First-principles data

Within r²SCAN, orthorhombic LiCaP (No. 62) is found to have an E_hull of 0.0 meV/atom, an atomisation energy per atom of 3.55 eV per atom and a crystal density of 2.27 g/cm^3. Pb2HfSnO6 (Fm-3m) was studied in AM05, where its conduction-band effective mass equals 0.28 m_e. triclinic C14H14IN3O3S (No. 2) was studied in HSE06, where its calculated direct gap Eg^dir equals 3.60 eV, its calculated band gap including spin-orbit coupling equals 3.60 eV and its calculated minimum direct band gap with spin-orbit coupling equals 3.60 eV. cubic ScMgAuGa (No. 216) was studied in r²SCAN, where its calculated Eg equals 0.00 eV. rhombohedral Zn3ScGaO6 (No. 160) (at 300 kelvin) was studied in r²SCAN, where its lattice thermal conductivity along the a axis equals 24 W/(m·K), its b-axis lattice thermal conductivity equals 24 W/(m·K) and its LTC along the c-axis equals 11 W/(m·K). rhombohedral ordered Cs1.5Li1.5Bi (No. 166) was studied in HSE06, where its crystal density equals 4.162 g/cm^3, its avg. NN distance rNN equals 3.235 Å, its lattice parameter along the a axis equals 6.882 Å, its cell parameter along the c axis equals 24.44 Å and its mean bond length between the Bi site and its 3 nearest neighbours equals 2.752 Å. The As_Se defect in monoclinic LaSe2 (No. 14) (Wyckoff site 4e at 0.5, 0.68, 0.38, growth conditions giving the lowest defect formation energy) was studied in r2SCAN+rVV10 with HSE06 band edges, where its charge-state 0 formation energy (EF at the VB maximum) equals 0.38 eV and its charge-state -1 formation energy (EF at the VB maximum) equals 0.38 eV. monoclinic LaMoO4 (010) (No. 14) was studied in r²SCAN, where its specific surface energy equals 0.55 J m-2.